DFT results

According to DFT-r2SCAN, Ti<sub>2</sub>CuO (space group P4/nmm) has a magnetic moment of 0.00 μB/formula unit. At the DFT-r2SCAN level, Ba<sub>2</sub>InO<sub>3</sub>F (space group P4/nmm) shows a magnetic moment of 0.00 μB/formula unit. According to r2SCAN+rVV10, TlPb2LuS4 (space group Cmmm) has a magnetic moment of 0.00 μB/formula unit. At the DFT-r2SCAN level, Al<sub>7</sub>Ta<sub>16</sub>NbO<sub>48</sub> (space group Cm) (remark: the magnetic order is undecided) shows a magnetic moment of 0.00 μB/formula unit. According to DFT-PBEsol, beta-pyrochlore CsW<sub>2</sub>O<sub>6</sub> has a magnetic moment of 0.97 μB/formula unit. According to r2SCAN+rVV10, Rb<sub>3</sub>Ac<sub>2</sub>PuS<sub>6</sub> (space group C2/m) has a magnetic moment of 0.00 μB/formula unit. At the DFT-r2SCAN level, Ti2Ta3B6 (space group Cmmm) shows a magnetic moment of 0.00 μB/formula unit. According to DFT-HSE06, La<sub>2</sub>Si<sub>2</sub>O<sub>7</sub> (space group P2<sub>1</sub>/c) has a magnetic moment of 0.00 μB/formula unit. At the DFT-r2SCAN level, CrCo<sub>4</sub>GeB<sub>2</sub> (space group I4/mcm) shows a magnetic moment of 0.00 μB/formula unit. At the HSE06+D3(BJ) level, VZr<sub>2</sub>Se<sub>3</sub>S<sub>3</sub> (space group P1) (remark: another spin order may be lower) shows a magnetic moment of 1.00 μB/formula unit. According to PBE+U, CaNi<sub>2</sub>SnO<sub>6</sub> (space group Amm2) (remark: another spin order may be lower) has a magnetic moment of 1.95 μB/formula unit. At the r2SCAN+D4 level, TiGe2F6 (space group C2/m) shows a magnetic moment of 0.00 μB/formula unit. At the DFT-PBEsol level, Co<sub>2</sub>Ni<sub>7</sub> (space group P-31m) shows a magnetic moment of 7.71 μB/formula unit. At the DFT-r2SCAN level, AgPdVF6 (space group P31c) shows a magnetic moment of 0.00 μB/formula unit. According to DFT-PBEsol, CeZnMg (space group P6<sub>3</sub>/mmc) (remark: another spin order may be lower) has a magnetic moment of 0.89 μB/formula unit. According to r2SCAN+rVV10, KAs<sub>4</sub>O<sub>6</sub>Cl (space group P6/mmm) has a magnetic moment of 0.00 μB/formula unit. At the DFT-r2SCAN level, NbGaGe (space group Cmcm) shows a magnetic moment of 0.00 μB/formula unit. According to DFT-PBEsol, Li<sub>2</sub>CrO<sub>2</sub> (space group P-3m1) (remark: another spin order may be lower) has a magnetic moment of 3.97 μB/formula unit. According to r2SCANh, KCu2TaSe4 (space group Ama2) has a magnetic moment of 0.00 μB/formula unit. According to r2SCAN+U, V<sub>4</sub>O<sub>5</sub>F<sub>7</sub> (space group P1) (remark: the magnetic order is undecided) has a magnetic moment of 3.00 μB/formula unit. According to r2SCAN+rVV10, La₂AlCl (space group #166) has a magnetic moment of 0.00 μB/formula unit. At the DFT-r2SCAN level, Ta<sub>2</sub>NiB<sub>2</sub> (space group P4/mbm) shows a magnetic moment of 0.00 μB/formula unit. According to GAM, Ni<sub>5</sub>Pd<sub>3</sub>Ag<sub>2</sub> (space group C2) (remark: another spin order may be lower) has a magnetic moment of 4.17 μB/formula unit. According to r2SCAN+U+rVV10, ZrVO<sub>2</sub>Cl<sub>2</sub> (space group Pmm2) has a magnetic moment of 0.00 μB/formula unit.